Crystal; Space group; System; Theory; Result
Y2Ir2In; No. 71; (100) biaxial strain, ε = -3%; GGA-PBEsol; volume 20 Å³ per atom
Ag2Al2Se2TeS; No. 1; -; GGA-PBEsol; volume 24 Å³ per atom
KCu2SnF8; P-1; -; HSE06; theoretical least direct gap 0.50 eV
NbReO6; No. 113; (001) slab; r2SCAN+rVV10; surface energy 0.2 J/m²